First-principles data

full-Heusler Ni$_{2}$MnSb, 121Sb Mössbauer spectrum
functional: DFT (r2SCAN)
isomeric shift of Sb referred to InSb: 3.33 mm/s
Sb Mössbauer quadrupole coupling constant e²qQ: 0.00 mm/s